DFT results

With mBEEF, we obtain for Sc$_2$BiSb in P3m1, trigonal (2/2 superlattice) a DOS near E$_F$ (about ±0.4 eV) of 0.225 states/eV per atom.
Calculations on neutral Va$_{Pt}$ (site 4 of 5) in Y$_3$Pt$_{12}$Ga in P4/mmm, tetragonal (supercell size: 32 atoms) with PBEsol yield a DOS near E$_F$ (about ±0.4 eV) of 0.590 states/eV per atom.
With vdW-DF2, we obtain for Fe2NiP in P1 a DOS near E$_F$ (about ±0.4 eV) of 0.840 states/eV per atom, a spin polarization near the Fermi level of -22.53 % and a maximum local spin moment of 2.168 μ_B.
With r2SCAN, we obtain for VCoSi in P-62m a DOS near E$_F$ (about ±0.4 eV) of 0.753 states/eV per atom, a spin polarization near the Fermi level of 22.91 % and a maximum local spin moment of 1.015 μ_B.
Calculations on neutral Va$_{Pd}$ (site 2 of 4) in LaPd$_9$In$_2$ in P4/mmm, tetragonal (supercell size: 24 atoms) with r²SCAN+SOC yield a DOS near E$_F$ (about ±0.4 eV) of 0.508 states/eV per atom.
Calculations on K4Hf3TiS8 in R-3m with MS0 yield a DOS near E$_F$ (about ±0.4 eV) of 0.457 states/eV per atom.
With PBEsol, we obtain for neutral Va$_{N}$ (next to 5 Ti and 1 V) in ZrTi$_4$VN$_6$ in P1, triclinic (supercell size: 36 atoms) a DOS near E$_F$ (about ±0.4 eV) of 0.450 states/eV per atom.
Calculations on Zr$_6$CoRu$_3$Sn$_6$ in P$\bar{6}$, hexagonal with r2SCAN yield a DOS near E$_F$ (about ±0.4 eV) of 0.477 states/eV per atom and an enthalpy of mixing ΔH$_{mix}$ from the P$\bar{6}$2m end members Zr$_3$Co$_2$Sn$_3$ and Zr$_3$Ru$_2$Sn$_3$ of 4.138 meV/atom.
With HSE12, we obtain for Ta$_2$Co in I4/mcm, tetragonal a DOS near E$_F$ (about ±0.4 eV) of 0.582 states/eV per atom.
Calculations on Ti$_{V}$ (site 6 of 6) in MgV$_2$O$_4$ in P3m1, trigonal (1 out of 12) with PBEsol yield a DOS near E$_F$ (about ±0.4 eV) of 0.572 states/eV per atom, a spin polarization near the Fermi level of 68.90 %, a net spin magnetic moment per cell of 21.87 μ_B and a maximum local spin moment of 1.688 μ_B.
Calculations on TaW$_3$S$_5$Se$_3$ in Pm, monoclinic with HSE06+D3(BJ) (remark: doubtful: the cell's symmetry or starting geometry may have kept it from a lower structure) yield a DOS near E$_F$ (about ±0.4 eV) of 0.161 states/eV per atom.
Calculations on Ga$_{Bi}$ (site 2 of 2) in Bi$_3$Se$_4$ in R$\bar{3}$m, rhombohedral (1 out of 12) with r²SCAN+D3(BJ) yield a DOS near E$_F$ (about ±0.4 eV) of 0.292 states/eV per atom.
Calculations on Hf$_3$Zr$_2$WN$_6$ in P3m1, trigonal with r2SCAN yield a DOS near E$_F$ (about ±0.4 eV) of 0.345 states/eV per atom, a Hill shear modulus of 148.2 GPa, a Hill Young's modulus E$_H$ of 377.7 GPa, a single-crystal elastic constant C11 of 513.2 GPa, a single-crystal elastic constant C12 of 171.4 GPa and a single-crystal elastic constant C13 of 155.5 GPa.
Calculations on Ba2TaNbO6 in Fm-3m with r²SCAN+rVV10 yield a DOS near E$_F$ (about ±0.4 eV) of 0.263 states/eV per atom.
Calculations on PtNi$_2$ in C2/m, monoclinic with BEEF-vdW yield a DOS near E$_F$ (about ±0.4 eV) of 1.428 states/eV per atom, a spin polarization near the Fermi level of -50.79 % and a maximum local spin moment of 0.694 μ_B.
With vdW-DF-C09, we obtain for Y$_8$AsP$_3$Sb$_4$ in I4/mmm, tetragonal a DOS near E$_F$ (about ±0.4 eV) of 0.139 states/eV per atom.
Calculations on neutral Va$_{N}$ (site 2 of 4) in HfZr$_6$N$_7$ in C2/m, monoclinic (supercell size: 28 atoms) with PBEsol yield a DOS near E$_F$ (about ±0.4 eV) of 0.327 states/eV per atom.
Calculations on Ta$_{Hf}$ in HfPd$_2$Ag in P4/mmm, tetragonal (1 out of 8) with HSE06 yield a DOS near E$_F$ (about ±0.4 eV) of 0.304 states/eV per atom.
Calculations on Sn$_4$Ge in I4/m, tetragonal with WC (remark: doubtful: a reported test of magnetic order or of stability may not show what is said of it) yield a DOS near E$_F$ (about ±0.4 eV) of 0.563 states/eV per atom and a Γ-point frequency of the computational cell's topmost phonon branch of 117.8 cm-1.
Calculations on neutral Nb$_{Ru}$ in RuNbO$_4$ in R$\bar{3}$m, rhombohedral (supercell size: 24 atoms) with MS-B86bl yield a DOS near E$_F$ (about ±0.4 eV) of 0.713 states/eV per atom.
With HSE06, we obtain for a neutral Co vacancy (next to 6 Co, 4 Ga and 4 Ge) in Co3Ga2Ge in Cmmm (24-atom cell) a DOS near E$_F$ (about ±0.4 eV) of 0.248 states/eV per atom, a spin polarization near the Fermi level of -4.98 %, a net spin magnetic moment per cell of 9.747 μ_B and a maximum local spin moment of 1.208 μ_B.
With HSE06, we obtain for fluorite-type PtAl$_2$ a DOS near E$_F$ (about ±0.4 eV) of 0.338 states/eV per atom.
With r2SCAN, we obtain for CdGd$_3$O in R$\bar{3}$m, rhombohedral (-3% strain along [0001], no Poisson relaxation) a DOS near E$_F$ (about ±0.4 eV) of 0.628 states/eV per atom, a maximum local spin moment of 7.091 μ_B, a strain energy of 9.033 meV/atom and a uniaxial stress (tension positive) of -4.412 GPa.
Calculations on neutral In$_{Ag}$ (site 4 of 7) in Ag$_{13}$In$_3$ in Amm2, orthorhombic (supercell size: 32 atoms) with r²SCAN+rVV10 yield a DOS near E$_F$ (about ±0.4 eV) of 0.257 states/eV per atom.
Calculations on Zn$_{Pt}$ (next to 4 Mg and 8 Pt) in MgPt$_6$Ga in P4/mmm, tetragonal (1 out of 24) with PBEsol yield a DOS near E$_F$ (about ±0.4 eV) of 0.626 states/eV per atom.
With PBEsol, we obtain for Sr$_8$PtAu in C2/m, monoclinic a DOS near E$_F$ (about ±0.4 eV) of 0.906 states/eV per atom, a Hill shear modulus of 6.88 GPa, a Hill Young's modulus E$_H$ of 17.94 GPa, a Γ-point frequency of the computational cell's topmost phonon branch of 131.1 cm-1, an enthalpy of mixing ΔH$_{mix}$ from the P2/m end members Sr$_4$Pt and Sr$_4$Au of -0.261 meV/atom and a Poisson's ratio from the Hill-averaged bulk and shear moduli of 0.303.
With PBEsol, we obtain for W$_{Cr}$ in CrGaAl$_2$ in I4/mmm, tetragonal (1 out of 8) a DOS near E$_F$ (about ±0.4 eV) of 0.325 states/eV per atom, a spin polarization near the Fermi level of -3.08 %, a net spin magnetic moment per cell of 0.816 μ_B and a maximum local spin moment of 1.793 μ_B.
With r2SCAN, we obtain for TiPt$_6$Ge$_6$ in P6/mmm, hexagonal (remark: doubtful: the average over energy may be far from the value at the Fermi level itself, and can even change the other way) a DOS near E$_F$ (about ±0.4 eV) of 0.574 states/eV per atom.
With LDA, we obtain for Ge2Sc in Fmmm a DOS near E$_F$ (about ±0.4 eV) of 0.624 states/eV per atom.
Calculations on neutral Va$_{Tl}$ in PdAgTl$_2$Cl$_6$ in Fm$\bar{3}$m, cubic (supercell size: 40 atoms) with LDA yield a DOS near E$_F$ (about ±0.4 eV) of 0.229 states/eV per atom.
With PBEsol, we obtain for SnSi$_4$C$_3$Ge$_2$ in P3m1, trigonal a DOS near E$_F$ (about ±0.4 eV) of 0.179 states/eV per atom.
With WC, we obtain for Li$_4$Ag in I4/m, tetragonal a DOS near E$_F$ (about ±0.4 eV) of 0.370 states/eV per atom.